SrPtIn (Pnma) by r²SCAN → percent change of axes for 1 percent of volume (a) 0.39, percent change of axes for 1 percent of volume (b) 0.31, percent change of axes for 1 percent of volume (c) 0.29